Compound, Symmetry, Functional, Result, observed
pyrargyrite (Ag3SbS3), R3c, r2SCAN, calculated density 5.63 g/cm3; energy relative to competing phases 9 meV atom⁻¹; cohesive energy per atom 3.07 eV atom⁻¹, density = 5.8 g/cm³ (pyrargyrite)
TbMnCrO₆, "Cmcm, no. 63", r²SCAN+U, calculated density 5.97 g/cm3; energy relative to competing phases 159 meV atom⁻¹, -
Hf3AlN, Cmcm, r2SCAN, calculated density 11.52 g/cm3; energy relative to competing phases -36 meV atom⁻¹; cohesive energy per atom 6.54 eV atom⁻¹; DOS at E_F 0.46 per eV per atom, Hf3AlN (phase not stated): density = 11.2 g/cm³ (ceramic)
Hf2Si, I4/mcm, PBEsol, calculated density 11.73 g/cm3; mean NN distance 2.706 Å; lattice constant a 6.507 Å; lattice parameter c 5.150 Å; average of the 10 shortest interatomic distances from the Si site 2.732 Å, "density = 11.7 g/cm³ (tetragonal, calculated from lattice constants), a = 6.48, c = 5.21 Å (tetragonal)"
LiScIr₂, "Fm-3m, no. 225", r2SCAN, calculated density 12.44 g/cm3; cohesive energy per atom 5.48 eV atom⁻¹; DOS at E_F 0.38 per eV per atom, -
Na₆BiH₂Br, "P4/mmm, no. 123", r²SCAN+rVV10, calculated density 3.23 g/cm3; energy relative to competing phases 68 meV atom⁻¹; cohesive energy per atom 2.16 eV atom⁻¹, -
MnO(OH), "Cc, no. 9", r²SCAN+U+rVV10, calculated density 3.98 g/cm3, "MnO(OH) (manganite, P21/c): density = 4.3 g/cm³ (specific gravity)"
Li4Ba3As4, Immm, PBE, calculated density 4.56 g/cm3; cohesive energy per atom 3.13 eV atom⁻¹; DOS at E_F 0.04 per eV per atom, -
K₂HgSnTe₄, "I-42m, no. 121", r2SCAN, calculated density 5.36 g/cm3; energy relative to competing phases -15 meV atom⁻¹, -
Ti₂CN, "I4₁/amd, no. 141", r2SCAN, calculated density 5.16 g/cm3; energy relative to competing phases -22 meV atom⁻¹; cohesive energy per atom 6.95 eV atom⁻¹; DOS at E_F 0.31 per eV per atom, -
LiF3, R-3m, PBE, calculated density 2.25 g/cm3; energy relative to competing phases 41 meV atom⁻¹; cohesive energy per atom 2.70 eV atom⁻¹, -
KPt₄Cu, "P-6m2, no. 187", r2SCAN, calculated density 13.57 g/cm3; cohesive energy per atom 4.73 eV atom⁻¹; DOS at E_F 0.60 per eV per atom, -